Simulation summary

[DFT (r2SCAN)] Li4Ca3Si2N6 (C2/m): unit cell volume = 333.0 Å³, number of atoms in the cell = 30
[DFT (LDA)] InSbSe3 (R3m): volume of the unit cell (hexagonal axes) = 371.8 Å³, number of formula units Z = 3
[DFT (PBEsol)] CaZn2AlSi (I-4m2): unit cell volume = 178.2 Å³, number of atoms in the cell = 10
[r2SCAN+SOC] PdTe2 (Pa-3): unit cell volume (12 atoms) = 296.7 Å³
[DFT (r2SCAN)] Be3As2Se2 (I4_1/amd): unit-cell volume = 502.9 Å³, number of formula units Z = 4
[DFT (r2SCAN)] Ag3NbS2TeSe (Cm): unit cell volume = 468.2 Å³, number of formula units Z = 2
[DFT (PBE)] CsMn2P2 (I4/mmm): volume of the unit cell = 215.3 Å³, number of atoms in the cell = 10
[DFT (PBEsol)] MnNi5 (C2/m): unit cell volume (12 atoms) = 127.6 Å³
[DFT (PBEsol)] cubic LaH2: unit cell volume = 175.2 Å³, number of formula units Z = 4
[DFT (r2SCAN)] ordered Hf0.5Zr0.5N (P4/mmm): cell volume V = 47.28 Å³, number of atoms in the cell = 4
[MACE-MPA-0 (machine-learned potential)] Hf2ZrNb2N5 (R-3m): conventional cell volume (hexagonal axes, Z = 3) = 344.6 Å³
[DFT (PBEsol)] WRuCoIr (Pmmm): volume of the unit cell (Z = 1) = 52.83 Å³
[r2SCAN+rVV10] AgNbS2 (R-3m): unit cell volume (hexagonal axes, Z = 6) = 436.6 Å³
[PET-OMat-S (machine-learned potential)] Mn4Fe2GeSi (P-4m2): cell volume V = 90.39 Å³, number of formula units Z = 1, volume per atom = 11.30 Å³
[MS1] KTlH2I4 (I422): unit cell volume (Z = 2) = 573.7 Å³, volume per atom = 35.85 Å³
[DFT (LDA)] Fe4Co3Ni (Cmmm): cell volume = 169.4 Å³, number of atoms in the cell = 16
[SevenNet-0+D3(BJ) (machine-learned potential)] AgIBr2 (C2/m) (remark: doubtful: it relaxed to a cell whose proportions differ from the given one's by over 8%): volume of the unit cell (8 atoms) = 241.9 Å³, volume per atom = 30.24 Å³
[MACE-MPA-0 (machine-learned potential)] Ag3Ir (Pm-3m): conventional cell volume = 67.78 Å³, number of formula units Z = 1
[DFT (r2SCAN)] Eu2Ir2O7 (Fd-3m): cell volume V (88 atoms) = 1091 Å³
[r2SCAN0] famatinite Cu3SbS4 (I-42m): conventional cell volume (16 atoms) = 310.2 Å³
[DFT (r2SCAN)] CoSnF6 (R-3): unit cell volume (hexagonal axes, 24 atoms) = 320.2 Å³, volume per atom = 13.34 Å³
[r2SCAN0] RbAuI3 (C2/m): cell volume = 856.6 Å³, number of atoms in the cell = 20
[PET-MAD-S 1.6 (machine-learned potential)] paratellurite (TeO2): volume of the unit cell (12 atoms) = 179.9 Å³, volume per atom = 14.99 Å³
[r2SCAN+rVV10] CaCeBi (I4/mmm): unit cell volume (12 atoms) = 376.8 Å³
[DFT (PBEsol)] BaMg3Te4 (P6_3/mmc): volume of the unit cell = 465.9 Å³, number of formula units Z = 2
[MS1] ordered Hg0.75Zn0.25S (P-43m): unit cell volume (8 atoms) = 196.3 Å³
[DFT (r2SCAN)] Mn3AsH (P4/mmm): unit cell volume (5 atoms) = 58.30 Å³
[DFT (r2SCAN)] Ca3YCu4O8 (I4/mmm): cell volume (32 atoms) = 375.4 Å³, volume per atom = 11.73 Å³
[DFT (r2SCAN)] Zr2IrZn (P2_1/m): conventional cell volume (Z = 2) = 149.8 Å³
[B3LYP] SrCu2O2 (I41/amd): volume of the conventional unit cell = 309.4 Å³, number of atoms in the cell = 20
[r2SCAN+rVV10] C14H8CuN4S2 (C2/c): volume of the unit cell (116 atoms) = 1321 Å³
[DFT (PBEsol)] Mg3OSe2 (Immm): cell volume (Z = 2) = 198.0 Å³